DFT results

r2SCAN with HSE06 band edges gives a native La interstitial (La_i) in La3AlO6 in Cmc2_1 a FWHM at 300 K of the luminescence from hole capture by a centre of charge +2 of 0.58 eV.
r2SCAN gives RbK3O(NO2)2 in Immm an energy above the convex hull of 60 meV atom⁻¹, an atomisation energy per atom of 3.47 eV atom⁻¹ and a density of 2.34 g cm⁻³.
r2SCAN+U predicts that Ra4NiRe2O12 in R-3m has a Θ_CW of 0.68 K.
HSE06+SOC predicts that AsTeSe3 in P21/m has an undoped Seebeck coefficient along the best-conducting direction at 300 K of 5 uV/K, an undoped Seebeck coefficient along the best-conducting direction at 600 K of 8 uV/K, an undoped Seebeck coefficient along the best-conducting direction at 900 K of 9 uV/K, a Seebeck coefficient S of the undoped material at 300 K along the axis of second-highest conductivity of -2 uV/K, a Seebeck coefficient S of the undoped material at 600 K along the axis of second-highest conductivity of -3 uV/K and a Seebeck coefficient S of the undoped material at 900 K along the axis of second-highest conductivity of -1 uV/K.
LDA+U gives neutral antisite Al on the vanadium sublattice (Al_V) in AlVO4 in Pnc2 (24-atom simulation cell) a net μ_spin per cell of 2 μB and a highest spin magnetic moment among all atomic sites of 0.463 μB.
r2SCAN+rVV10 gives C15H16N2O2 in P21 a calculated electronic band gap of 2.39 eV.
r2SCAN gives Ca2YCu2Al7 in R-3m a ΔH_f of -0.41 eV atom⁻¹.
PET-MAD-S 1.6 (machine-learned potential) gives PtAlSi in F-43m a frequency of the lowest Γ-point optical mode (negative values denote imaginary frequencies) of 230.7 cm^-1.
r2SCAN+U predicts that Ba4Bi3FeO12 in Im-3m has a total magnetic moment per atom of 0.21 μB/atom.
r2SCAN+rVV10 predicts that BaZnGeSe4 in Ama2 has a F_vib(50 K) of 25 meV atom⁻¹, a F_vib(100 K) of 19 meV atom⁻¹, a F_vib(200 K) of -6 meV atom⁻¹, a F_vib(298 K) of -41 meV atom⁻¹, a F_vib(600 K) of -195 meV atom⁻¹ and a F_vib(1000 K) of -458 meV atom⁻¹.
r2SCAN predicts that BaPd2Si in Cmcm has an intensity reflection coefficient at 450 nm of 43 %, an intensity reflection coefficient at 550 nm of 46 %, an intensity reflection coefficient at 633 nm of 49 % and an intensity reflection coefficient at 650 nm of 50 %.
PBEsol predicts that Mn4FePd3 in Pmmm has a cell volume per atom of 13.6 Å³ per atom.
PBEsol predicts that SrZnSn in P-6m2 (remark: doubtful) has a mean magnitude of the group velocity on the Fermi surface of 4.349 10⁵ m/s.
r2SCAN gives Sr2Ca6Ir in Fm-3m a modulus of rigidity of 9.6 GPa, a Young's modulus of 24.2 GPa, a Poisson's ratio σ of 0.26, a density of 2.70 g cm⁻³, a B of 16.6 GPa and a universal anisotropy of 1.2.
PBEsol predicts that GaBNP in P3m1 (remark: without LO-TO splitting) has a highest optical phonon frequency at Γ of 884 cm^-1.
r2SCAN gives Ba2PbYbO6 in P-1 an electron effective mass of 1.80 m_e.